| Compound | Symmetry | Functional | Result |
|---|---|---|---|
| Nb2WMo8 | C2/m | DFT (r2SCAN) | V_zz at the Nb nucleus 1.80 ×10²¹ V/m²; η of the EFG at Nb 0.36; Nb quadrupolar coupling constant C_Q (absolute value) 13.9 MHz; highest-frequency Nb NQR line 2.29 MHz; V_zz at the W nucleus 1.70 ×10²¹ V/m²; η of the EFG at W 0.59 |
| B4TeO8 | C2/c | DFT (r2SCAN) | V_zz at the Te nucleus -45.6 ×10²¹ V/m²; η of the EFG at Te 0.89 |
| Li3PuSb2 | P-3m1 | DFT (r2SCAN) | V_zz at the Sb nucleus 3.43 ×10²¹ V/m²; η of the EFG at Sb 0.57; Sb quadrupolar coupling constant C_Q (absolute value) 45.1 MHz; highest-frequency Sb NQR line 12.8 MHz |
| Cu3Au-type Pt3Sn | - | DFT (r2SCAN) | V_zz at the Sn nucleus 0.00 ×10²¹ V/m² |